Formula & Symmetry & Case & Theory & Frequency below which heat is carried (50%) [cm-1] & Frequency below which heat is carried (90%) [cm-1] \\
\hline
Mg₂SrN₂ & No. 164 & at 600 K & DFT (r2SCAN) & 87 & 319 \\
CaGeWO₆ & No. 163 & at 300 K & DFT (r2SCAN) & 60 & 139 \\
CeSi₃N₅ & No. 19 & at 300 K & DFT (r2SCAN) & 59 & 325 \\
GaMg₂AgSe₄ & No. 121 & at 300 K & r²SCAN+rVV10 & 24 & 94 \\
LiGe2N3 & Cmc21 & at 600 K & DFT (r2SCAN) & 95 & 219 \\
ordered Cd₀.₈Zn₀.₂Se & No. 160 & at 300 K & r²SCAN+rVV10 & 29 & 71 \\
CsNiBr3 & P63/mmc & at 300 K & r²SCAN+U+rVV10 & 43 & 122 \\
LaBN₂ & No. 2 & at 600 K & DFT (r2SCAN) & 56 & 227 \\
BeCN₂ & No. 119 & at 600 K & DFT (r2SCAN) & 183 & 358 \\
gamma-gallium(II) selenide & No. 160 & at 300 K & r²SCAN+rVV10 & 53 & 103 \\
boron monophosphide (BP) & No. 166 & at 300 K & DFT (r2SCAN) & 193 & 344 \\
VCrSr₂O₆ & No. 225 & at 300 K & r²SCAN+U & 111 & 306 \\
YRaLiS₃ & No. 63 & at 600 K & DFT (r2SCAN) & 52 & 163 \\
ScY₃O₆ & No. 148 & at 300 K & DFT (r2SCAN) & 68 & 153 \\
Al₂NiGeO₆ & No. 146 & at 300 K & r²SCAN+U & 97 & 193 \\
ZnSiAsP & I212121 & at 600 K & DFT (r2SCAN) & 49 & 94 \\
MnBO3 & C2/c & at 300 K & r²SCAN+U & 135 & 271 \\
BiMg2O2(PO4) & Pnma & at 300 K & DFT (r2SCAN) & 56 & 258 \\
MgV₂O₁₀P₂ & No. 12 & at 300 K & r²SCAN+U & 83 & 229 \\
ordered Hf₀.₅Ti₀.₅N & No. 123 & at 600 K & DFT (r2SCAN) & 114 & 181 \\
mohite (dicopper tin trisulfide) & - & at 300 K & DFT (r2SCAN) & 33 & 73 \\
TiInBa₂S₅ & No. 36 & at 300 K & r²SCAN+rVV10 & 39 & 125 \\
SrB₂S₄ & No. 66 & at 300 K & DFT (r2SCAN) & 115 & 278 \\
Sr₂BaGe₃O₉ & No. 2 & at 600 K & DFT (r2SCAN) & 39 & 210 \\
MnCo₂Se₄ & No. 227 & at 300 K & DFT (r2SCAN) & 52 & 129 \\
BeMgO₂ & No. 33 & at 600 K & DFT (r2SCAN) & 123 & 421 \\
K2Nd2IrO7 & R-3c & at 300 K & DFT (r2SCAN) & 46 & 123 \\
GaCaB₃O₇ & No. 67 & at 600 K & DFT (r2SCAN) & 148 & 686 \\
beta-wolfram & - & at 300 K & DFT (r2SCAN) & 108 & 170 \\
magnesium sulphide (MgS) & No. 216 & at 300 K & DFT (r2SCAN) & 99 & 174 \\
BaSm2PdO5 & P4/mbm & at 600 K & DFT (r2SCAN) & 61 & 353 \\
manganese aluminum oxide (MnAl₂O₄) & No. 74 & at 600 K & r²SCAN+U & 96 & 359 \\